In5NAs4 [R3m]
functional: r²SCAN
unit-cell volume (hexagonal axes, 30 atoms): 772.8 Å³

A15 Fe
functional: r²SCAN-L
unit-cell volume: 94.37 Å³
number of atoms in the cell: 8

monoclinic Ta2V2C3 [C2/m]
functional: revTPSS
unit-cell volume: 156.2 Å³
number of atoms in the cell: 14

cubic BaSrTi2O6 [Fm-3m]
functional: PBEsol
unit-cell volume (40 atoms): 490.2 Å³

triclinic PbSc4Hf2O12 [P1]
functional: r²SCAN
unit-cell volume (Z = 1): 224.0 Å³

hexagonal Cr2NbN3 [P6_3/mmc]
functional: r²SCAN
unit-cell volume: 114.2 Å³
number of formula units Z: 2
volume per atom: 9.520 Å³

B20 NiSi [P213]
functional: MACE-MPA-0 (machine-learned potential)
unit-cell volume (Z = 4): 89.61 Å³
volume per atom: 11.20 Å³

orthorhombic BaS2 [Immm]
functional: MACE-MPA-0 (machine-learned potential)
unit-cell volume (Z = 2): 191.2 Å³